DFT results

crystal	symmetry	method	result
Cu2C5NH4SBr	Pc	r2SCAN	shear modulus 10.7 GPa; Young's modulus 28.3 GPa; Poisson ratio 0.32; density 2.90 g/cm³; hydrostatic bulk modulus 22.2 GPa; universal anisotropy index 3.6
hexagonal Mg3Rh2PdSn3	P-62m	r2SCAN	shear modulus 44.0 GPa; Young's modulus 116 GPa; Poisson ratio 0.32; density 7.66 g/cm³; hydrostatic bulk modulus 102 GPa; universal anisotropy index 0.35
rhombohedral ZnScInSnO6	R3	r2SCAN	shear modulus 70 GPa; Young's modulus 187 GPa
monoclinic Mg4CoFe10O20	C2/c	r2SCAN+U	shear modulus 80 GPa; Young's modulus 210 GPa
tetragonal Gd2YAl3Si2O10N2	I41/a	r2SCAN	shear modulus 114 GPa; Young's modulus 286 GPa
cubic V6GaSn	Pm-3	r2SCAN	shear modulus 72.3 GPa; Young's modulus 182 GPa; Poisson ratio 0.26; density 6.86 g/cm³; hydrostatic bulk modulus 125 GPa; universal anisotropy index 0.12
rhombohedral Sb10Se3	R-3m	r2SCAN+rVV10	shear modulus 24 GPa; Young's modulus 60 GPa
trigonal Sc2ZnGa3	P3m1	r2SCAN	shear modulus 69.0 GPa; Young's modulus 165 GPa; Poisson ratio 0.20; density 5.79 g/cm³; hydrostatic bulk modulus 89.6 GPa; universal anisotropy index 0.14